First-principles data

At the DFT (r2SCAN) level, La6SnGe2S14 (P3, #143) shows a unit cell volume of 559.6 Å³ and a number of atoms in the cell of 23.
According to PET-OMAD-S (machine-learned potential), CdHg3Ge2Si2P8 (C2) has a unit cell volume of 696.6 Å³ and a number of formula units Z of 2.
At the r2SCAN+U level, Cs2AgNiF6 (I4/mmm) shows a unit cell volume (20 atoms) of 327.4 Å³.
At the MACE-MPA-0 (machine-learned potential) level, Rb4SnO4 (P-1, #2) shows a unit cell volume (Z = 2) of 429.9 Å³ and a volume per atom of 23.89 Å³.
According to hybrid DFT (HSE06), zinc(II) oxide (ZnO) (R3m, #160) has a unit cell volume (hexagonal axes) of 358.2 Å³ and a number of formula units Z of 15.
According to rev-vdW-DF2, PbCdSe2 (P-6m2, #187) has a unit cell volume of 278.9 Å³ and a number of formula units Z of 2.
At the DFT (PBEsol) level, zirconium monogermanide (ZrGe) (Cmcm, #63) shows a unit cell volume (Z = 4) of 166.4 Å³.
According to optB88-vdW, HfTa2WO8 (P-1) has a unit cell volume of 144.4 Å³ and a number of atoms in the cell of 12.